{"compound": "In8Pd51V5", "space_group": "I4mm", "method": "r²SCAN", "conventional cell volume [Å³]": 1969, "number of formula units Z": 2}
{"compound": "CuAu-ordered Ga2SbAs", "method": "r²SCAN", "conventional cell volume [Å³]": 102.9, "number of formula units Z": 1, "volume per atom [Å³]": 25.73}
{"compound": "Ti2ZnMgO6", "space_group": "R3", "method": "HSE", "conventional cell volume (hexagonal axes) [Å³]": 307.5, "number of atoms in the cell": 30}
{"compound": "Cu4KRbCs6P4", "space_group": "Cm", "method": "PET-OMAD-S (machine-learned potential)", "conventional cell volume (32 atoms) [Å³]": 968.3}